DFT results

| compound | symmetry | functional | result |
|---|---|---|---|
| AlTi | P-6m2 | SevenNet-0 (machine-learned potential) | conventional cell volume 33.48 Å³; number of atoms in the cell 2 |
| cubic Laves phase Al2Gd | - | r²SCAN, at 300 K with vibrations | conventional cell volume (Z = 8) 497.0 Å³ |